{"compound": "BaPbF6", "space_group": "R-3m, No. 166", "method": "r2SCAN", "energy above the ground-state hull [meV atom⁻¹]": 12, "E_coh [eV/atom]": 4.22, "ρ [g/cm^3]": 6.00, "spin-orbit-corrected formation energy per atom [eV/atom]": -2.915}
{"compound": "Tl4TeCl2", "space_group": "I-42d, No. 122", "method": "r2SCAN+rVV10", "energy above the ground-state hull [meV atom⁻¹]": 26, "E_coh [eV/atom]": 2.89, "ρ [g/cm^3]": 7.63, "spin-orbit-corrected formation energy per atom [eV/atom]": -0.738}
{"compound": "alpha-Rb2Al2O(BO3)2", "method": "r2SCAN", "energy above the ground-state hull [meV atom⁻¹]": 0.0, "E_coh [eV/atom]": 5.96, "ρ [g/cm^3]": 3.07}
{"compound": "HfHTeBr", "space_group": "R3m, No. 160", "method": "r2SCAN+rVV10", "energy above the ground-state hull [meV atom⁻¹]": 0.0, "E_coh [eV/atom]": 4.30, "ρ [g/cm^3]": 7.72, "spin-orbit-corrected formation energy per atom [eV/atom]": -1.037}